Computed values

formula; space group; functional; result
Rb2GeClBr3; Immm; PBEsol+D3(BJ); volume 32 Å³ per atom
TaW3 intermetallic; Immm; LDA; "density of states within about 0.2 eV of the Fermi level 0.376 states/eV per atom; mean Fermi velocity 7.822 10⁵ m/s"